Calculated properties

Crystal & Symmetry & Theory & Result \\
\hline
Hf9Cd3CN2 & P-3m1 & DFT (r2SCAN) & unit cell volume 265.0 Å³; number of formula units Z 1 \\
orthorhombic Fe$_{2}$ThSiC & #63 & DFT (r2SCAN) & unit cell volume 297.6 Å³; number of atoms in the cell 20; volume per atom 14.88 Å³ \\
monoclinic AuRbCsSb & #11 & SCAN+rVV10 & unit cell volume 314.5 Å³; number of atoms in the cell 8 \\
tetragonal Ni$_{2}$ThSi$_{2}$ & #139 & DFT (r2SCAN) & unit cell volume (10 atoms) 157.7 Å³ \\